DFT results

At the DFT (r2SCAN) level, orthorhombic Ga2Ru (Fddd) (absolute temperature 600 K) shows a median MFP of heat-carrying phonons of 9.3 nm, a median velocity of the phonons responsible for heat conduction of 2.7 km/s and a median relaxation time of heat-carrying phonons of 2.9 ps.

At the DFT (r2SCAN) level, fergusonite LuNbO4 (C2/c) (at 600 K) shows a median MFP of heat-carrying phonons of 7.1 nm, a median velocity of the phonons responsible for heat conduction of 2.8 km/s and a median relaxation time of heat-carrying phonons of 2.3 ps.

At the DFT (r2SCAN) level, monoclinic FMoO4Tb (P2_1/c) (absolute temperature 300 K) shows a median MFP of heat-carrying phonons of 26 nm, a median velocity of the phonons responsible for heat conduction of 2.3 km/s and a median relaxation time of heat-carrying phonons of 9.2 ps.

At the DFT (r2SCAN) level, monoclinic GeNi4Si3 (P2_1/m) (absolute temperature 300 K) shows a median MFP of heat-carrying phonons of 41 nm, a median velocity of the phonons responsible for heat conduction of 3.6 km/s and a median relaxation time of heat-carrying phonons of 9.7 ps.

At the r2SCAN+rVV10 level, orthorhombic As2CaSr2 (Ibam) (absolute temperature 300 K) shows a median MFP of heat-carrying phonons of 5.5 nm, a median velocity of the phonons responsible for heat conduction of 1.9 km/s and a median relaxation time of heat-carrying phonons of 3.3 ps.

At the DFT (r2SCAN) level, CaYCuTeS2 (Cmcm) (at 300 K) shows a median MFP of heat-carrying phonons of 26 nm, a median velocity of the phonons responsible for heat conduction of 2.2 km/s and a median relaxation time of heat-carrying phonons of 11 ps.

According to r2SCAN+rVV10, BiTe (P-3m1) (at 300 K) has a median MFP of heat-carrying phonons of 17 nm, a median velocity of the phonons responsible for heat conduction of 1.0 km/s and a median relaxation time of heat-carrying phonons of 16 ps.

According to DFT (r2SCAN), monoclinic CuO12P2Rb2V2 (P2_1/c) (absolute temperature 300 K) has a median MFP of heat-carrying phonons of 2.0 nm and a median relaxation time of heat-carrying phonons of 1.9 ps.

According to DFT (r2SCAN), SrPtWO6 (P312) (at 300 K) has a median MFP of heat-carrying phonons of 23 nm, a median velocity of the phonons responsible for heat conduction of 2.2 km/s and a median relaxation time of heat-carrying phonons of 9.2 ps.

At the DFT (r2SCAN) level, α-pentatantalum trisilicide (absolute temperature 600 K) shows a median MFP of heat-carrying phonons of 74 nm, a median velocity of the phonons responsible for heat conduction of 2.7 km/s and a median relaxation time of heat-carrying phonons of 35 ps.

According to DFT (r2SCAN), beta-platinum dioxide (Pnnm) (absolute temperature 300 K) has a median MFP of heat-carrying phonons of 150 nm, a median velocity of the phonons responsible for heat conduction of 3.4 km/s and a median relaxation time of heat-carrying phonons of 47 ps.

At the r2SCAN+U level, MnCr(PO4)2 (P21/m) (at 600 K) shows a median MFP of heat-carrying phonons of 25 nm, a median velocity of the phonons responsible for heat conduction of 3.8 km/s and a median relaxation time of heat-carrying phonons of 6.2 ps.

According to r2SCAN+rVV10, orthorhombic BaS5Sr4 (Immm) (absolute temperature 600 K) has a median MFP of heat-carrying phonons of 25 nm, a median velocity of the phonons responsible for heat conduction of 2.4 km/s and a median relaxation time of heat-carrying phonons of 8.6 ps.

According to r2SCAN+U, tetragonal GeO6SnV (P4_2nm) (absolute temperature 600 K) has a median MFP of heat-carrying phonons of 21 nm, a median velocity of the phonons responsible for heat conduction of 4.0 km/s and a median relaxation time of heat-carrying phonons of 4.2 ps.

At the DFT (r2SCAN) level, trigonal ZnS (zinc sulfide) (P3m1) (absolute temperature 600 K) shows a median MFP of heat-carrying phonons of 120 nm, a median velocity of the phonons responsible for heat conduction of 2.7 km/s and a median relaxation time of heat-carrying phonons of 44 ps.

At the DFT (r2SCAN) level, triclinic BrGdMoO4 (P-1) (absolute temperature 300 K) shows a median MFP of heat-carrying phonons of 5.5 nm, a median velocity of the phonons responsible for heat conduction of 1.7 km/s and a median relaxation time of heat-carrying phonons of 3.4 ps.

At the DFT (r2SCAN) level, DyP5 (P21/m) (at 300 K) shows a median MFP of heat-carrying phonons of 80 nm, a median velocity of the phonons responsible for heat conduction of 2.9 km/s and a median relaxation time of heat-carrying phonons of 24 ps.

At the r2SCAN+U level, monoclinic CaO6W2 (C2/m) (absolute temperature 300 K) shows a median MFP of heat-carrying phonons of 25 nm, a median velocity of the phonons responsible for heat conduction of 2.4 km/s and a median relaxation time of heat-carrying phonons of 10 ps.

According to DFT (r2SCAN), monoclinic AlCu2GaS2Se2 (C2) (absolute temperature 600 K) has a median MFP of heat-carrying phonons of 75 nm, a median velocity of the phonons responsible for heat conduction of 2.6 km/s and a median relaxation time of heat-carrying phonons of 23 ps.

According to DFT (r2SCAN), monoclinic B2Mg3O8Pt (C2/m) (absolute temperature 600 K) has a median MFP of heat-carrying phonons of 23 nm, a median velocity of the phonons responsible for heat conduction of 3.7 km/s and a median relaxation time of heat-carrying phonons of 6.4 ps.

At the r2SCAN+U level, NiIn2GeO6 (R3) (at 300 K) shows a median MFP of heat-carrying phonons of 92 nm, a median velocity of the phonons responsible for heat conduction of 3.3 km/s and a median relaxation time of heat-carrying phonons of 21 ps.

According to DFT (r2SCAN), triclinic F6PtRh (P-1) (absolute temperature 600 K) has a median MFP of heat-carrying phonons of 12 nm, a median velocity of the phonons responsible for heat conduction of 2.8 km/s and a median relaxation time of heat-carrying phonons of 4.0 ps.

According to DFT (r2SCAN), tetragonal Ge3RhSr (I4mm) (absolute temperature 600 K) has a median MFP of heat-carrying phonons of 6.7 nm, a median velocity of the phonons responsible for heat conduction of 2.1 km/s and a median relaxation time of heat-carrying phonons of 3.0 ps.

According to r2SCAN+U, orthorhombic CoB4O7 (cobalt tetraborate) (Cmcm) (absolute temperature 300 K) has a median MFP of heat-carrying phonons of 110 nm, a median velocity of the phonons responsible for heat conduction of 5.3 km/s and a median relaxation time of heat-carrying phonons of 18 ps.